First-principles data

Q: What does DFT-r2SCAN give for TmPdGa2 [No. 63]?
A: The 5d-projected electron count per Tm site in the occupied bands is 2.1, the EF-referenced center of mass of the occupied Tm 5d partial DOS is -2.68 eV, the 4d-projected electron count per Pd site in the occupied bands is 9.2, the EF-referenced center of mass of the occupied Pd 4d partial DOS is -3.65 eV, the 4s-projected electron count per Ga site in the occupied bands is 1.0 and the EF-referenced center of mass of the occupied Ga 4s partial DOS is -6.81 eV.

Q: What does r²SCAN+rVV10 give for the (100) surface of C4H3KN2O4 [C2/c] (ending in 4 N over OH, from the bulk band edges)?
A: The surface EA is 3.34 eV.

Q: What does r²SCAN with spin–orbit coupling give for electrons in NH4AgMoS4 [No. 82] (remark: The undoped crystal's own electrons and holes change the coefficient by 10 μV/K or more up to 10¹⁸ per cm³ at 900 K, and the second set's often at heavier doping and lower temperature too. Those values hang on the gap, and on giving electrons and holes the same relaxation time. r2SCAN usually makes a gap too narrow. HSE06 gives these bands a gap of 2.02 eV)?
A: The thermopower at 600 K for a doping level of 1e+18 cm⁻³ is -716 uV/K, the thermopower at 600 K for a doping level of 1e+19 cm⁻³ is -518 uV/K, the thermopower at 600 K for a doping level of 1e+20 cm⁻³ is -323 uV/K and the thermopower at 600 K for a doping level of 1e+21 cm⁻³ is -154 uV/K.

Task: estimate the DFT-r2SCAN result for Sr13Al6Si8O [No. 12].
Answer: 3p-projected electron count per Al site in the occupied bands 2.5, EF-referenced center of mass of the occupied Al 3p partial DOS -2.54 eV, 3p-projected electron count per Si site in the occupied bands 3.9, EF-referenced center of mass of the occupied Si 3p partial DOS -1.49 eV, 2p-projected electron count per O site in the occupied bands 5.4 and EF-referenced center of mass of the occupied O 2p partial DOS -3.72 eV

Q: What does r²SCAN+rVV10 give for La4AsTe2S [P2/m]?
A: The EF-referenced center of mass of the occupied S 3p partial DOS is -4.66 eV.

Q: What does DFT-r2SCAN give for Zr8AlIn [No. 83]?
A: The lowest zone-center optical phonon frequency (negative if imaginary) is 80.92 cm^-1.

Task: estimate the DFT-HSE06 result for substitutional B on the Si site in amorphous Zr0.1667Si0.1667O0.6667 (remark: this method failed its lab check; a learned potential made the glass).
Answer: standard deviation of the (0/-1) charge transition level above the VBM across sites 0.24 eV

Task: estimate the DFT-r2SCAN result for Nb4RuIr3 [No. 47].
Answer: ε2 at 3 eV excluding the intraband (Drude) term 26 and ε2 at 5 eV excluding the intraband (Drude) term 14

Q: What does r²SCAN with HSE06 band edges give for substitutional S on the O site in monoclinic tungsten trioxide [No. 14] (reduced coordinates (0.22, 0.04, 0.51), position 4e) (remark: further charges may be stable)?
A: The transition level ε(0/4+) measured from the VBM is 2.33 eV and the transition level ε(0/4+) measured down from the CBM is 0.57 eV.

Q: What does r²SCAN with spin–orbit coupling give for holes in CdZnTe2 [No. 122]?
A: The thermopower at 300 K for a doping level of 1e+18 cm⁻³ is 461 uV/K, the thermopower at 300 K for a doping level of 1e+19 cm⁻³ is 268 uV/K, the thermopower at 300 K for a doping level of 1e+20 cm⁻³ is 104 uV/K and the thermopower at 300 K for a doping level of 1e+21 cm⁻³ is 29 uV/K.

Q: What does strained cells' levels (r²SCAN, without spin-orbit coupling) give for IrTe6Cl3 [R-3c]?
A: The valence-band deformation potential is 3.2 eV.

Q: What does DFT (LDA) give for calcium selenogallate [No. 111]?
A: The lowest zone-center optical phonon frequency (negative if imaginary) is 59.12 cm^-1.